Computed values

Crystal & Space group & Case & Theory & Remark & Result \\
\hline
Sc₂SbBr₂ & P3̄m1, #164 & wavelength: 555, thickness: 200 & PBEsol, for the best-conducting or the mean polarisation & above a zero of ε1 at 1.04 eV that is too damped to count & lowest plasmon energy (best-conducting or mean polarization) 10.14 eV \\
BaAgF₄ & Cmcm, #63 & - & r²SCAN & - & σ_abs/V for a small spherical nanoparticle in water at λ = 400–700 nm 14 μm²/μm³; σ_abs/V for a small spherical nanoparticle in water at λ = 700–1350 nm 31 μm²/μm³ \\
Pnma Ca2Sn(001) on F-43m ZnS(100) & - & - & r2SCAN+rVV10 with HSE06 band edges & - & valence band lineup (Ca₂Sn measured from ZnS) 2.51 eV; conduction band lineup (Ca₂Sn measured from ZnS) -0.513 eV \\
AgCuIrF6 & P42nm & - & r²SCAN & - & magnitude of the Cu spin magnetic moment with spin-orbit coupling 0.53 μB; total spin moment M_spin with spin–orbit coupling (SOC) 0.85 μB per formula unit \\
Cu2AsCl & P3m1 & - & PET-OMat-S (machine-learned potential) & - & mean atomic volume 17.7 Å^3/atom \\
Ti₂RuC & P6₃/mmc, #194 & - & r²SCAN & - & c33 411.9 GPa; c44 32.54 GPa; Poisson's ratio (Hill) 0.346; longitudinal wave velocity of the polycrystalline aggregate 6.769 km s⁻¹; S-wave velocity of the polycrystalline material 3.285 km s⁻¹; Debye temperature from elastic wave velocities 472.6 K \\
Y8PtGe3Te4 & R-3m & - & r2SCAN+rVV10 & - & intensity reflection coefficient at 450 nm 35 %; intensity reflection coefficient at 550 nm 34 %; intensity reflection coefficient at 633 nm 37 %; intensity reflection coefficient at 650 nm 37 % \\
Co2GaGe & P4/mmm & - & r²SCAN & - & Ge 4s electron count per atom (filled states) 1.3; DOS-weighted average of E − E_F over occupied Ge 4s states -9.95 eV; Ge 4p electron count per atom (filled states) 2.9; DOS-weighted average of E − E_F over occupied Ge 4p states -5.06 eV \\
CrRuP & Pnma, #62 & - & r2SCAN shifted to the HSE06 gap & - & calculated optical absorption onset relative to E_g 0.20 eV; direct absorption edge (α = 10 μm⁻¹) 1.15 eV; linear absorption coefficient (direct transitions, 589 nm) 57 per μm; photovoltaic efficiency limit of a 0.5 μm film from direct optical transitions 5.3 % \\
Si-wadeite (K₂Si₄O₉) & - & T = 600 K & r²SCAN & - & third-order force as a percentage of the second-order force for classical thermal displacements 19; four-phonon share of heat-carrying phonon scattering in per cent 21; percentage contribution of tunneling to thermal conductivity 35 \\
ScAgTe2 & P-421m & - & PET-OMat-S (machine-learned potential) & - & mean atomic volume 26.9 Å^3/atom \\
Zr₃Cu₄Zn₄ & Immm, #71 & - & r²SCAN & - & Drude plasma energy ħΩ_p 4.25 eV; v_F,rms 4.33 ×10⁵ m/s; product of electrical resistivity ρ and carrier mean free path λ 13.1 ×10⁻¹⁶ Ω m²; ω_p,min 2.37 eV; ω_p,max 6.05 eV; product of resistivity and electron mean free path along the most favourable axis 6.91 ×10⁻¹⁶ Ω m² \\